Computed values

[r²SCAN] LaY4Se5 (space group R-3m): volume of the conventional unit cell (hexagonal axes, Z = 3) = 742.8 Å³
[r²SCAN+D4] Heusler Ni2VSn: volume of the unit cell (16 atoms) = 216.0 Å³, volume per atom = 13.50 Å³
[r²SCAN] MgHf2Ta2C2 (space group Cm): cell volume = 2020 Å³, number of formula units Z = 18, volume per atom = 16.03 Å³
[r²SCAN+rVV10] Na3YCl6 (space group P-31c): cell volume V (20 atoms) = 495.8 Å³
[r²SCAN] KCuO2 (space group Cmcm): unit cell volume = 276.3 Å³, number of atoms in the cell = 16, volume per atom = 17.27 Å³
[r²SCAN] ordered Mg0.2Cd0.8Se (space group Cm): volume of the unit cell (20 atoms) = 566.0 Å³, volume per atom = 28.30 Å³
[r²SCAN] FeNi3Si8 (space group Pm-3m): cell volume V (Z = 1) = 153.1 Å³, volume per atom = 12.76 Å³
[GGA-PBE] La2Mn5B2 (space group R-3m): cell volume V (hexagonal axes) = 784.1 Å³, number of formula units Z = 6
[r²SCAN] Cr3MoSe6 (space group R-3): cell volume (hexagonal axes) = 612.9 Å³, number of atoms in the cell = 30
[HSEsol] Y2Hf2RuIr3 (space group I4mm): cell volume = 288.7 Å³, number of formula units Z = 2, volume per atom = 18.04 Å³
[r²SCAN] TiMoAgAl (space group Pmmm): unit-cell volume = 62.54 Å³, number of formula units Z = 1, volume per atom = 15.63 Å³
[r²SCAN] NbPtCu (space group P-6m2): cell volume = 44.49 Å³, number of formula units Z = 1
[MACE-MPA-0 (machine-learned potential)] Zr4IrCu3 (space group P4/mmm): unit cell volume (Z = 1) = 141.2 Å³
[r²SCAN] TiMoP2 (space group P-3m1): conventional cell volume (4 atoms) = 59.08 Å³
[r²SCAN] Mn2Fe2PtZn (space group P4/nmm): unit cell volume (Z = 2) = 162.1 Å³
[GGA-PBEsol] Cd2HgS3 (space group Cmc2_1): volume of the unit cell = 600.8 Å³, number of formula units Z = 4
[r²SCAN+rVV10] RbNi6In3Sb2 (space group P-3m1): cell volume (24 atoms) = 448.1 Å³
[r²SCAN] Sc2AlIn3N6 (space group C2/m): conventional cell volume (Z = 2) = 277.6 Å³, volume per atom = 11.57 Å³
[PET-OMat-S (machine-learned potential)] BaSrCu4 (space group P6/mmm): cell volume = 140.6 Å³, number of atoms in the cell = 6
[TPSS] Nb2InC MAX phase: unit cell volume = 127.4 Å³, number of atoms in the cell = 8, volume per atom = 15.93 Å³
[HISS] chalcopyrite CuInTe2: conventional cell volume = 482.8 Å³, number of formula units Z = 4
[r²SCAN] RbFeBr3 (space group I4/mmm): unit cell volume = 1610 Å³, number of formula units Z = 8, volume per atom = 40.26 Å³
[SevenNet-0 (machine-learned potential)] InGa2AlP4 (space group R3m): cell volume (hexagonal axes) = 531.7 Å³, number of atoms in the cell = 24, volume per atom = 22.15 Å³
[GGA-PBEsol] Mn2S3 (space group R-3c): cell volume (hexagonal axes, 30 atoms) = 432.3 Å³
[r²SCAN] CuTa2S4 (space group Pmn2_1): cell volume = 252.4 Å³, number of atoms in the cell = 14
[N12] AlRh2Ni (space group P4/mmm): volume of the conventional unit cell = 50.37 Å³, number of atoms in the cell = 4, volume per atom = 12.59 Å³
[HSE] In5P2Bi3 (space group I-4m2): unit cell volume (Z = 2) = 655.5 Å³
[r²SCAN] LaB2 (space group I4/mmm): unit cell volume = 115.9 Å³, number of atoms in the cell = 6, volume per atom = 19.32 Å³
[PW91] Sc2InN3 (space group P-3m1): unit cell volume = 72.39 Å³, number of formula units Z = 1
[SevenNet-0 (machine-learned potential)] BaSrBiTaO6 (space group R3): unit cell volume (hexagonal axes) = 474.7 Å³, number of atoms in the cell = 30
[r²SCAN+rVV10] Ca3SbP (space group C2/m): unit-cell volume (20 atoms) = 609.2 Å³
[r²SCAN] HgMgTe2 (space group R3m): unit cell volume (hexagonal axes) = 415.3 Å³, number of formula units Z = 3, volume per atom = 34.61 Å³